Computed values

compound	symmetry	method	remark	result
LuRhPtAu	Pmmm	HISS	-	conventional cell volume (Z = 1) 67.24 Å³; volume per atom 16.81 Å³
Y2Fe2CSi2	C2/m	DFT (PBEsol)	-	conventional cell volume 209.1 Å³; number of formula units Z 2
Hf3BN2	Immm	DFT (PBEsol)	-	conventional cell volume 144.7 Å³; number of formula units Z 2
Y2Bi12InIrO24	R-3	DFT (r2SCAN)	-	conventional cell volume (hexagonal axes, Z = 3) 1997 Å³
NbPt	P4/nmm	DFT (r2SCAN)	-	conventional cell volume 66.18 Å³; number of formula units Z 2
Ga2Sb2S3Te3	Cm	PET-OMat-S+D3(BJ) (machine-learned potential)	-	conventional cell volume 544.7 Å³; number of formula units Z 2; volume per atom 27.23 Å³
KBaYF6	F-43m	DFT (r2SCAN)	-	conventional cell volume (Z = 4) 840.6 Å³; volume per atom 23.35 Å³
CuPS	Cmc2_1	HSEsol	-	conventional cell volume (24 atoms) 406.1 Å³
Mo4Rh8Co3Ni	Cm	DFT (PBEsol)	-	conventional cell volume (32 atoms) 417.4 Å³
LaMn2Ir2As12	C2/m	PET-OMat-S (machine-learned potential)	-	conventional cell volume 619.3 Å³; number of atoms in the cell 34
La3Ag2Zn	P4/mmm	PET-OMAD-S (machine-learned potential)	doubtful: it relaxed to a cell whose proportions differ from the given one's by over 8%	conventional cell volume (6 atoms) 155.5 Å³; volume per atom 25.91 Å³
CsYSc2Te4	R-3m	DFT (r2SCAN)	-	conventional cell volume (hexagonal axes) 768.7 Å³; number of formula units Z 3
ZrPo	P6_3/mmc	hybrid DFT (HSE06)	-	conventional cell volume (Z = 2) 103.6 Å³
B2CTe	I-42d	hybrid DFT (HSE06)	-	conventional cell volume (16 atoms) 181.2 Å³
SrEuAu4Sn4	P4mm	DFT (PBEsol)	-	conventional cell volume (10 atoms) 241.8 Å³
Mg6ZnGa	I4/mmm	DFT (PBEsol)	-	conventional cell volume (16 atoms) 323.6 Å³
TiB2O5	Pbcn	DFT (r2SCAN)	-	conventional cell volume 333.1 Å³; number of formula units Z 4
rocksalt TiN	-	TPSS	-	conventional cell volume (8 atoms) 76.51 Å³
Au2In	I4/mmm	MACE-MPA-0 (machine-learned potential)	-	conventional cell volume 119.9 Å³; number of atoms in the cell 6
Au2Ag3Zn6	C2/m	DFT (r2SCAN)	-	conventional cell volume 362.7 Å³; number of formula units Z 2; volume per atom 16.49 Å³
ordered CuS0.25Se0.25Te0.5	P3m1	hybrid DFT (HSE06)	-	conventional cell volume 172.1 Å³; number of atoms in the cell 8
ZnO	R3m	SCAN+rVV10	-	conventional cell volume (hexagonal axes, 18 atoms) 211.1 Å³
ordered In0.25Al0.75P0.75As0.25	Pmm2	GFN1-xTB (tight binding)	-	conventional cell volume 180.9 Å³; number of atoms in the cell 8; volume per atom 22.61 Å³
MnRhO4	P-42_1m	r²SCAN+U	-	conventional cell volume (12 atoms) 117.8 Å³; volume per atom 9.820 Å³
Cu3FeS4	I-42m	DFT (r2SCAN)	-	conventional cell volume 281.4 Å³; number of formula units Z 2
tetragonal SrHfO3	-	DFT (r2SCAN)	-	conventional cell volume (20 atoms) 271.7 Å³
SnPbSi2Se6	P312	DFT (LDA)	-	conventional cell volume (Z = 1) 255.5 Å³
Co4ZnGa3	R-3m	DFT (PBEsol)	-	conventional cell volume (hexagonal axes, 24 atoms) 273.2 Å³
Ba2YCoO5	P2_1/c	hybrid DFT (HSE06)	-	conventional cell volume (36 atoms) 596.9 Å³; volume per atom 16.58 Å³
GaIn3O6	R3	DFT (LDA)	-	conventional cell volume (hexagonal axes) 348.5 Å³; number of formula units Z 3; volume per atom 11.62 Å³
WMo2	I4/mmm	EAM (force field)	-	conventional cell volume 94.80 Å³; number of atoms in the cell 6
C14H18Cl2N2Pd	P-1	r²SCAN+rVV10	-	conventional cell volume 357.4 Å³; number of atoms in the cell 37